| Compound | Space group | Method | Remark | Result |
|---|---|---|---|---|
| monoclinic C6H3Cl3 | #15 | DFT (LDA) | - | hole mass (harmonic mean over directions) 2.177 m_e |
| triclinic MnH2Br4 | #2 | r2SCAN+U+rVV10 | - | energy above hull 29 meV/atom; density 3.81 g/cm³ |
| La4As3S | Cmmm | Meep, on r2SCAN | - | wire-grid extinction ratio at 193 nm 25.3 dB; wire-grid transmittance at 193 nm 30 % |
| orthorhombic Mn3Ni2RhAs3 | #38 | DFT (r2SCAN) | - | mean Bader basin volume (Mn) 11.2 Å³; mean Bader basin volume (Ni) 11.9 Å³; mean Bader basin volume (Rh) 16.6 Å³; mean Bader basin volume (As) 17.6 Å³ |
| SrLa8Co4 | I4/m | DFT (r2SCAN) | - | ratio of the second-greatest to the greatest of the three principal plasma energies 0.70; share of sunlight that a flat surface absorbs 40 %; transmittance of daylight through a film 10 nm thick 24 %; plasmonic quality −ε1/ε2 at 633 nm 0.18; reflectance at 633 nm 57 %; contrast of the reflectance between polarisations at 633 nm 8 points |
| monoclinic Ca2MgRuO6 | #14 | DFT (r2SCAN) | - | nearest neighbours (Ru–O) 1.91 Å; nearest neighbours (Mg–O) 2.04 Å; nearest neighbours (Ca–O) 2.33 Å |
| monoclinic C16H13NO3 | #4 | r2SCAN+rVV10 | - | field gradient Vzz (N) -9.22 ×10²¹ V/m²; field gradient's asymmetry (N) 0.31; quadrupole coupling size (N) 4.56 MHz; highest NQR line (N) 3.78 MHz |
| monoclinic CaAlPaO5 | #15 | r2SCAN shifted to the HSE06 gap | - | refractive index at long wavelengths 1.82; electronic permittivity 3.30; refractive index at 589 nm 1.84; birefringence at long wavelengths 0.039; birefringence at 589 nm 0.040; Abbe number 46 |
| MgIn15Sn4 | P4/mmm | DFT (r2SCAN) | - | states at the Fermi level 0.45 per eV per atom |
| orthorhombic UNb3O10 | #70 | r2SCAN+U | has imaginary modes | most imaginary phonon frequency -69 cm-1; highest phonon frequency 986 cm-1; highest longitudinal phonon frequency at gamma 968 cm-1 |
| monoclinic tantalum trisulfide | - | r2SCAN+rVV10 | - | states at Fermi level with spin-orbit coupling 0.10 per eV per atom; cohesive energy with spin-orbit coupling 5.22 eV/atom |
| ZnAlAsSe | R3m | DFT (r2SCAN) | - | mean electron mass 0.15 electron masses |